Calculated properties

## Sc2Br3 in No. 12
r2SCAN+rVV10 results
avg. Bader vol. (Sc): 16.1 Å^3
avg. Bader vol. (Br): 35.6 Å^3

## C10H10N2O6 in No. 14
r2SCAN+rVV10 results
avg. Bader vol. (C): 7.5 Å^3
avg. Bader vol. (H): 4.2 Å^3
avg. Bader vol. (O): 16.8 Å^3
avg. Bader vol. (N): 13.0 Å^3

## AuSbSe in No. 29
r2SCAN+rVV10 results
avg. Bader vol. (Au): 24.6 Å^3
avg. Bader vol. (Sb): 26.4 Å^3
avg. Bader vol. (Se): 27.1 Å^3

## C2PCl9 in No. 166
r2SCAN+rVV10 results
avg. Bader vol. (C): 6.7 Å^3
avg. Bader vol. (P): 7.4 Å^3
avg. Bader vol. (Cl): 27.2 Å^3

## YFeAl5 in No. 123
r2SCAN results
avg. Bader vol. (Y): 15.3 Å^3
avg. Bader vol. (Fe): 29.2 Å^3
avg. Bader vol. (Al): 15.6 Å^3

## La4Pd7Au in P-1
r2SCAN results
avg. Bader vol. (La): 21.4 Å^3
avg. Bader vol. (Pd): 21.9 Å^3
avg. Bader vol. (Au): 21.8 Å^3

## Y2Rh2O7 in No. 227
r2SCAN results
avg. Bader vol. (Y): 12.0 Å^3
avg. Bader vol. (Rh): 11.2 Å^3
avg. Bader vol. (O): 11.9 Å^3

## TiMnAs in Pnma
r2SCAN results
avg. Bader vol. (Ti): 10.8 Å^3
avg. Bader vol. (Mn): 12.6 Å^3
avg. Bader vol. (As): 20.4 Å^3

## MgCdSeS in No. 156
r2SCAN+rVV10 results
avg. Bader vol. (Mg): 6.6 Å^3
avg. Bader vol. (Cd): 20.8 Å^3
avg. Bader vol. (Se): 42.0 Å^3
avg. Bader vol. (S): 32.5 Å^3

## Fe3Pt5 in No. 72
r2SCAN results
avg. Bader vol. (Fe): 9.8 Å^3
avg. Bader vol. (Pt): 17.2 Å^3

## CsDyZnTe3 in No. 63
r2SCAN+rVV10 results
avg. Bader vol. (Cs): 38.9 Å^3
avg. Bader vol. (Dy): 17.5 Å^3
avg. Bader vol. (Zn): 16.4 Å^3
avg. Bader vol. (Te): 46.6 Å^3

## CeMnH5 in No. 63
r2SCAN results
avg. Bader vol. (Ce): 18.1 Å^3
avg. Bader vol. (Mn): 10.6 Å^3
avg. Bader vol. (H): 6.2 Å^3

## C6H8KNO4 in No. 15
r2SCAN+rVV10 results
avg. Bader vol. (K): 18.8 Å^3
avg. Bader vol. (C): 9.1 Å^3
avg. Bader vol. (O): 15.6 Å^3
avg. Bader vol. (N): 7.6 Å^3
avg. Bader vol. (H): 6.6 Å^3

## Sr2PaO4 in No. 55
r2SCAN results
avg. Bader vol. (Sr): 17.3 Å^3
avg. Bader vol. (Pa): 17.9 Å^3
avg. Bader vol. (O): 15.9 Å^3

## HfMnRhPt in I-4m2
r2SCAN results
avg. Bader vol. (Hf): 12.3 Å^3
avg. Bader vol. (Mn): 11.3 Å^3
avg. Bader vol. (Rh): 19.1 Å^3
avg. Bader vol. (Pt): 22.1 Å^3

## HfZrTiPd4As4 in No. 6
r2SCAN results
avg. Bader vol. (Hf): 13.8 Å^3
avg. Bader vol. (Zr): 13.7 Å^3
avg. Bader vol. (Ti): 10.7 Å^3
avg. Bader vol. (Pd): 18.1 Å^3
avg. Bader vol. (As): 20.7 Å^3

## K3TlPa2Se6 in No. 12
r2SCAN+rVV10 results
avg. Bader vol. (K): 22.0 Å^3
avg. Bader vol. (Tl): 31.4 Å^3
avg. Bader vol. (Pa): 22.1 Å^3
avg. Bader vol. (Se): 38.7 Å^3

## AsOCl (arsenic oxychloride) in No. 14
r2SCAN+rVV10 results
avg. Bader vol. (As): 17.6 Å^3
avg. Bader vol. (O): 15.2 Å^3
avg. Bader vol. (Cl): 31.8 Å^3

## LaGaSb2 in No. 20
r2SCAN+rVV10 results
avg. Bader vol. (La): 23.1 Å^3
avg. Bader vol. (Ga): 19.7 Å^3
avg. Bader vol. (Sb): 33.7 Å^3

## CsEu(BH4)3 in No. 18
r2SCAN results
avg. Bader vol. (Cs): 38.9 Å^3
avg. Bader vol. (Eu): 19.2 Å^3
avg. Bader vol. (B): 3.7 Å^3
avg. Bader vol. (H): 10.2 Å^3

## Gd3Pt2Tl3 in No. 189
r2SCAN results
avg. Bader vol. (Gd): 17.8 Å^3
avg. Bader vol. (Pt): 26.8 Å^3
avg. Bader vol. (Tl): 29.1 Å^3

## Ca5Pt2Sb in No. 140
r2SCAN results
avg. Bader vol. (Ca): 16.2 Å^3
avg. Bader vol. (Pt): 40.6 Å^3
avg. Bader vol. (Sb): 57.9 Å^3

## Ag2BiSbSe4 in No. 74
r2SCAN results
avg. Bader vol. (Ag): 19.9 Å^3
avg. Bader vol. (Bi): 23.5 Å^3
avg. Bader vol. (Sb): 22.6 Å^3
avg. Bader vol. (Se): 27.3 Å^3

## SrCaRu2O8 in No. 164
r2SCAN results
avg. Bader vol. (Sr): 17.8 Å^3
avg. Bader vol. (Ca): 12.5 Å^3
avg. Bader vol. (Ru): 12.7 Å^3
avg. Bader vol. (O): 17.9 Å^3